Calculated properties

At the r2SCAN+U level, Na2BaMn(PO4)2 in P-3m1 shows an electron effective mass in the ab plane of 0.54 m0 and an electron effective mass along the c axis of 0.50 m0.

At the r2SCAN+rVV10 level, PbUTaS6 in P-31c shows an electron effective mass in the ab plane of 6.3 m0 and an electron effective mass along the c axis of 10 m0.

At the DFT (r2SCAN) level, NaBC in P-6m2, no. 187 shows an electron effective mass in the ab plane of 0.27 m0 and an electron effective mass along the c axis of 0.90 m0.

At the r2SCAN+rVV10 level, C12H32Br2CuO10 in P-1 shows an electron effective mass at 2° from the b axis of 3.4 m0.

At the r2SCAN+U+rVV10 level, MnAl2I2Cl6 in C2/m shows an electron mass 24° off the [101] direction of 50 m0.

According to DFT (r2SCAN), RbLiRuO4 in P63, no. 173 has an electron effective mass in the ab plane of 13 m0 and an electron effective mass along the c axis of 22 m0.

According to r2SCAN+U, MgMn2O4 in Imma has a b-axis electron effective mass of 1.0 m0, an electron m* (∥ a) of 1.4 m0 and an electron effective mass along the c axis of 3.2 m0.

According to r2SCAN+U, Sr4Fe2WMoO12 in P-1, no. 2 has a conduction-band effective mass at 3° from the a axis of 0.61 m0 and a m_e* at 10° from the (010) plane normal of 6.9 m0.